Simulation summary

When Pt2 W1 (No. 63) is calculated with r2SCAN meta-GGA, the magnetic moment is 0.00 μB per formula unit.

We ran r2SCAN meta-GGA on Li3Se (P63/m) and found that its magnetic moment is 0.00 μB per formula unit.